Nb1 W3 (P4/mmm, tetragonal) by r2SCAN → calculated density 16.36 g/cm³, mean distance to the closest neighbouring atom 2.760 Å, a-axis lattice constant 3.193 Å, lattice constant c 6.417 Å, average Nb-site bond length (8 nearest neighbors) 2.788 Å
Cs2 H9 Mn1 (P6_3/mmc, hexagonal) by r2SCAN → calculated density 3.47 g/cm³, energy above the lowest-energy combination of other phases 2 meV/atom, cohesion energy 2.30 eV per atom
BaAc5Sb2Te4 (P4/mmm) by r2SCAN+rVV10 → calculated density 7.30 g/cm³, energy above the lowest-energy combination of other phases 11 meV/atom, cohesion energy 4.85 eV per atom, D(E_F) 0.38 per eV per atom
Cu2TiTe3 (C2/m) by r2SCAN+rVV10 → calculated density 6.67 g/cm³, energy above the lowest-energy combination of other phases -30 meV/atom, cohesion energy 3.93 eV per atom, D(E_F) 0.05 per eV per atom
B3 Cs1 Te6 Zr6 (P-31m, trigonal) by r2SCAN+rVV10 → calculated density 5.54 g/cm³, cohesion energy 5.32 eV per atom, D(E_F) 0.227 per eV per atom
La0.46Hf0.4Sc0.14O1.7 glass by r2SCAN+rVV10 (remark: a learned potential made the glass) → mass density (ρ) 7.20 g/cm³
Ag4 Au2 In1 Nb1 Ti2 (P4/mmm, tetragonal) by r2SCAN → calculated density 10.58 g/cm³, cohesion energy 3.80 eV per atom, D(E_F) 0.608 per eV per atom
Al2 Cu4 Ru1 (I4mm, tetragonal) by PBEsol → calculated density 7.593 g/cm³, mean distance to the closest neighbouring atom 2.534 Å, a-axis lattice constant 2.681 Å, lattice constant c 24.90 Å, average Ru-site bond length (12 nearest neighbors) 2.632 Å
F8 Ga1 Zn2 (P-1, triclinic) by r2SCAN+rVV10 → calculated density 4.58 g/cm³
Cu2SiO3(O2) (P2/c) by r2SCAN → calculated density 4.58 g/cm³, energy above the lowest-energy combination of other phases 178 meV/atom, cohesion energy 4.68 eV per atom
As2 O6 Pd1 Sr1 (R3m, rhombohedral) by r2SCAN → calculated density 4.350 g/cm³, mean distance to the closest neighbouring atom 1.902 Å, a-axis lattice constant 5.688 Å, lattice constant c 17.98 Å, average As-site bond length (6 nearest neighbors) 2.464 Å
amorphous Si44B40Al16 oxynitride with 27% N by r2SCAN+rVV10 (remark: a learned potential made the glass) → mass density (ρ) 2.349 g/cm³, Young's modulus 82.615 GPa, average cation coordination number 3.582, mean bond length 1.596 Å, energy of formation -2.261 eV per atom
glassy B15Fe75W10 by r2SCAN (remark: a learned potential made the glass) → mass density (ρ) 9.052 g/cm³, mean coordination number (MCN) 12.32, mean bond length 2.537 Å, energy of formation 0.126 eV per atom
hexagonal antiperovskite Ba3BiN by r2SCAN+rVV10 → calculated density 6.28 g/cm³, energy above the lowest-energy combination of other phases -144 meV/atom, cohesion energy 3.88 eV per atom
Ge2 Hf3 (P4/mbm, tetragonal) by r2SCAN+rVV10 → calculated density 12.18 g/cm³, energy above the lowest-energy combination of other phases -14 meV/atom, cohesion energy 6.43 eV per atom, D(E_F) 0.61 per eV per atom
Ag1 H1 Se1 (Aem2, orthorhombic) by r2SCAN+D3(BJ) → calculated density 5.193 g/cm³, mean distance to the closest neighbouring atom 1.818 Å, a-axis lattice constant 6.771 Å, unit-cell parameter b 5.952 Å, lattice constant c 5.961 Å, average distance from the Se site to its first coordination shell 1.471 Å